Computed values

crystal & space group & case & method & remark & result \\
\hline
AlScTeO$_6$ & P$\bar{3}$1c & V$_{O}$ & hybrid DFT (HSE06) & further charges may be stable & transition level above valence band (+2/+1) 2.12 eV; transition level below conduction band (+2/+1) 3.18 eV; transition level above valence band (+1/0) 2.18 eV; transition level below conduction band (+1/0) 3.11 eV \\
Ga$_2$Ag$_2$TeS$_3$ & C2 & V$_{S}$, 4c lattice site at (0.25, 0.71, 0.7) in reduced coordinates & DD-RSH-CAM & further charges may be stable & transition level above valence band (+2/0) 1.00 eV; transition level below conduction band (+2/0) 1.33 eV; transition level above valence band (0/-1) 1.85 eV; transition level below conduction band (0/-1) 0.47 eV; transition level above valence band (-1/-2) 2.24 eV; transition level below conduction band (-1/-2) 0.08 eV \\
Ba3MgTa2O9 & P-3m1 & Ta on Mg's site & hybrid DFT (HSE06) & - & transition level above valence band (+3/+2) 4.22 eV; transition level below conduction band (+3/+2) 0.64 eV; transition level above valence band (+2/+1) 4.41 eV; transition level below conduction band (+2/+1) 0.44 eV; transition level above valence band (+1/0) 4.45 eV; transition level below conduction band (+1/0) 0.41 eV \\
Na$_2$RbBO$_3$ & Pmmn & Si$_{B}$ & hybrid DFT (HSE06) & - & transition level above valence band (+1/0) 2.52 eV; transition level below conduction band (+1/0) 2.33 eV; transition level above valence band (0/-1) 3.95 eV; transition level below conduction band (0/-1) 0.90 eV \\
Ba8Al10O5(BO3)12 & P-1 & N on O's site, site 2i at 0.2 0.85 0.33 & DD-RSH-CAM & - & transition level above valence band (0/-1) 4.63 eV; transition level below conduction band (0/-1) 4.01 eV \\
defect chalcopyrite ZnGa2S4 & I-4 & Ga vacancy, site 2b at 0 0 0.5 & hybrid DFT (HSE06) & further charges may be stable & transition level above valence band (+3/+2) 0.49 eV; transition level below conduction band (+3/+2) 3.05 eV; transition level above valence band (+2/+1) 0.75 eV; transition level below conduction band (+2/+1) 2.79 eV \\
diamond-cubic Ge & Fd-3m & C on Ge's site next to interstitial F & hybrid DFT (HSE06) & - & transition level above valence band (+1/-1) 0.25 eV; transition level below conduction band (+1/-1) 0.49 eV \\
LaSrSbTe & R3m & La$_{Sr}$ & hybrid DFT (HSE06) & - & transition level above valence band (+1/0) 0.90 eV; transition level below conduction band (+1/0) 0.01 eV \\
Na3SmBr6 & R-3 & Hf on Sm's site & r2SCAN+rVV10 with HSE06 band edges & 4f levels left out & transition level above valence band (+1/0) 3.91 eV; transition level below conduction band (+1/0) 1.68 eV; transition level above valence band (0/-1) 5.29 eV; transition level below conduction band (0/-1) 0.30 eV \\
Sn$_2$Ag$_3$Si$_3$P$_6$ & I$\bar{4}$3m & C$_{P}$ & r2SCAN with HSE06 band edges & - & transition level above valence band (0/-1) 0.02 eV; transition level below conduction band (0/-1) 0.49 eV \\
melt-quenched amorphous Hf$_2$Si$_2$N$_2$O$_5$ & - & F$_{O}$, site average & hybrid DFT (HSE06) & this method failed its lab check in oxides; a learned potential made the glass & transition level above valence band (0/-1) 3.37 eV; transition level below conduction band (0/-1) 1.01 eV; transition level above valence band (+1/-1) 3.54 eV; transition level below conduction band (+1/-1) 0.85 eV \\
CsNaTiO3 & Cmcm & Ti on Na's site & r2SCAN with HSE06 band edges & - & transition level above valence band (0/-1) 4.73 eV \\
α-pentalithium aluminate & - & V$_{O}$, 8c lattice site at (0.23, 0.24, 0.75) in reduced coordinates & r2SCAN with HSE06 band edges & further charges may be stable & transition level above valence band (+2/+1) 2.53 eV; transition level below conduction band (+2/+1) 4.10 eV; transition level above valence band (+1/0) 3.68 eV; transition level below conduction band (+1/0) 2.95 eV \\
HZO & Pc & Mg$_{Hf}$-H$_{i}$ complex, ordered alloy phase & PBE0 & the host may rearrange around Mg_Hf–H_i(+1) & transition level above valence band (+1/-1) 1.45 eV \\
ZnGa2SiAs4 & I-42m & Li on Zn's site & DD-RSH-CAM & - & transition level above valence band (0/-1) 0.02 eV; transition level below conduction band (0/-1) 1.77 eV \\
Mg3HgSe4 & Pmn21 & interstitial Mg & r2SCAN+rVV10 with HSE06 band edges & further charges may be stable & transition level above valence band (+2/+1) 1.25 eV; transition level below conduction band (+2/+1) 1.32 eV; transition level above valence band (+1/0) 1.37 eV; transition level below conduction band (+1/0) 1.20 eV \\